Simulation summary

At the DFT-r2SCAN level, hexagonal HfTiCr2Ge2 (No. 189) shows a volume of the unit cell (18 atoms) of 283.0 Å³. At the DFT-HSE06 level, tetragonal MgGa2GeN4 (No. 121) shows a volume of the unit cell of 183.9 Å³, a number of atoms in the cell of 16 and a volume per atom of 11.49 Å³.